First-principles data

We ran DFT-r2SCAN on Sc3AlO6 (R-3) and found that its electron self-trapping energy is 0.25 eV, its electron polaron level depth (E_CBM − ε_pol) is 0.82 eV and its depth of the self-trapped electron level on Sc is 0.82 eV.